Computed values

DFT-PBEsol gives zincblende BAs a VRH Poisson's ratio of 0.151, a calculated Vickers hardness (empirical relation) of 19.32 GPa, an aggregate compressional wave velocity V_P of 7.731 km s⁻¹, an aggregate shear-wave velocity V_S of 4.955 km s⁻¹ and a Debye temperature derived from elastic moduli of 677.9 K. Measurements on it find a Poisson's ratio of 0.22 (cubic), a microindentation hardness of 19 GPa (sphalerite, approximate value) and a Debye temperature of 800 K (zincblende).

DFT-PBEsol predicts that zincblende CuBr has a VRH Poisson's ratio of 0.394, an aggregate compressional wave velocity V_P of 3.620 km s⁻¹, an aggregate shear-wave velocity V_S of 1.515 km s⁻¹ and a Debye temperature derived from elastic moduli of 182.6 K. Experimentally, it has a longitudinal speed of sound of 3.33 km/s (single crystal, low temperature, resonant Brillouin scattering) and a Debye temperature of 207 K (300 K).

DFT-PBEsol gives Na2NiF6 (space group Fm-3m) a VRH Poisson's ratio of 0.289, an aggregate compressional wave velocity V_P of 4.116 km s⁻¹, an aggregate shear-wave velocity V_S of 2.241 km s⁻¹ and a Debye temperature derived from elastic moduli of 327.3 K.

DFT-PBEsol gives alpha′-Ag3In a VRH Poisson's ratio of 0.380, an aggregate compressional wave velocity V_P of 3.686 km s⁻¹, an aggregate shear-wave velocity V_S of 1.620 km s⁻¹ and a Debye temperature derived from elastic moduli of 208.8 K.

DFT-PBEsol gives cubic Na2S a VRH Poisson's ratio of 0.243, an aggregate compressional wave velocity V_P of 5.360 km s⁻¹, an aggregate shear-wave velocity V_S of 3.123 km s⁻¹ and a Debye temperature derived from elastic moduli of 362.9 K.

DFT-PBEsol gives Pd2GeSi (space group Pmm2) a VRH Poisson's ratio of 0.366, an aggregate compressional wave velocity V_P of 4.982 km s⁻¹, an aggregate shear-wave velocity V_S of 2.291 km s⁻¹ and a Debye temperature derived from elastic moduli of 313.9 K.

DFT-PBEsol gives zincblende GaP (space group F-43m) (-1% biaxial strain in the (001) plane) a VRH Poisson's ratio of 0.251, an aggregate compressional wave velocity V_P of 6.181 km s⁻¹, an aggregate shear-wave velocity V_S of 3.562 km s⁻¹ and a Debye temperature derived from elastic moduli of 434.8 K. As measured, unstrained GaP (F-43m) has a Poisson's ratio of 0.31 (single crystal), a longitudinal speed of sound of 6.32 km/s (298 K) and a transverse speed of sound of 3.75 km/s. As measured, unstrained GaP (zincblende, F-43m) has a Debye temperature of 450 K (0 K).

DFT-PBEsol gives WNbMo2 (space group P2/m) a VRH Poisson's ratio of 0.307, an aggregate compressional wave velocity V_P of 5.877 km s⁻¹, an aggregate shear-wave velocity V_S of 3.100 km s⁻¹ and a Debye temperature derived from elastic moduli of 410.4 K.

DFT-PBEsol predicts that rock-salt SrS (space group Fm-3m) (+0.5% uniaxial strain along [001]) has a VRH Poisson's ratio of 0.231, an aggregate compressional wave velocity V_P of 5.137 km s⁻¹, an aggregate shear-wave velocity V_S of 3.038 km s⁻¹ and a Debye temperature derived from elastic moduli of 335.3 K.

DFT-PBEsol predicts that cubic CdTe (-3% uniaxial strain along [001]) has a VRH Poisson's ratio of 0.353, an aggregate compressional wave velocity V_P of 3.240 km s⁻¹, an aggregate shear-wave velocity V_S of 1.542 km s⁻¹ and a Debye temperature derived from elastic moduli of 159.2 K. When unstrained CdTe (F-43m) is measured, the Debye temperature is 162 K. When unstrained CdTe (zincblende, F-43m) is measured, the Poisson's ratio is 0.41, the longitudinal speed of sound is 3.4 km/s (300 K) and the transverse speed of sound is 1.7 km/s (300 K).

DFT-PBEsol predicts that B3 BeS has a VRH Poisson's ratio of 0.223, an aggregate compressional wave velocity V_P of 8.782 km s⁻¹, an aggregate shear-wave velocity V_S of 5.242 km s⁻¹ and a Debye temperature derived from elastic moduli of 714.4 K.

DFT-PBEsol gives elpasolite Cs2NaBiCl6 a VRH Poisson's ratio of 0.281, an aggregate compressional wave velocity V_P of 2.989 km s⁻¹, an aggregate shear-wave velocity V_S of 1.649 km s⁻¹ and a Debye temperature derived from elastic moduli of 173.2 K.

DFT-PBEsol predicts that rocksalt BaO (space group Fm-3m) has a VRH Poisson's ratio of 0.292, an aggregate compressional wave velocity V_P of 4.565 km s⁻¹, an aggregate shear-wave velocity V_S of 2.473 km s⁻¹ and a Debye temperature derived from elastic moduli of 299.3 K. Experiment gives it a Poisson's ratio of 0.297 (rock salt, 298 K, adiabatic, Hill average of single-crystal constants, ultrasonic pulse), a longitudinal speed of sound of 4.489 km/s (rock salt, 280 K, adiabatic, Hill average of single-crystal constants, ultrasonic pulse), a transverse speed of sound of 2.473 km/s (rock salt, 280 K, adiabatic, Hill average of single-crystal constants, ultrasonic pulse) and a Debye temperature of 291 K (NaCl type, from elastic constants).

DFT-PBEsol gives BeTe (space group F-43m) a VRH Poisson's ratio of 0.225, an aggregate compressional wave velocity V_P of 4.724 km s⁻¹, an aggregate shear-wave velocity V_S of 2.815 km s⁻¹ and a Debye temperature derived from elastic moduli of 330.6 K.

PET-OMAD-S (machine-learned potential) predicts that rocksalt PbSe has a VRH Poisson's ratio of 0.303, an aggregate compressional wave velocity V_P of 3.028 km s⁻¹, an aggregate shear-wave velocity V_S of 1.609 km s⁻¹ and a Debye temperature derived from elastic moduli of 175.4 K. When it is measured, the Poisson's ratio is 0.28, the longitudinal speed of sound is 3220 m/s, or 3.22 km/s (NaCl type), the transverse speed of sound is 1760 m/s, or 1.76 km/s (NaCl type) and the Debye temperature is 138 K (cubic, single crystal).

DFT-PBEsol gives LiAu5 (space group F-43m) a VRH Poisson's ratio of 0.374, an aggregate compressional wave velocity V_P of 3.333 km s⁻¹, an aggregate shear-wave velocity V_S of 1.494 km s⁻¹ and a Debye temperature derived from elastic moduli of 190.0 K.

DFT-r2SCAN gives rocksalt YAs (space group Fm-3m) a VRH Poisson's ratio of 0.215, an aggregate compressional wave velocity V_P of 5.362 km s⁻¹, an aggregate shear-wave velocity V_S of 3.230 km s⁻¹ and a Debye temperature derived from elastic moduli of 365.1 K.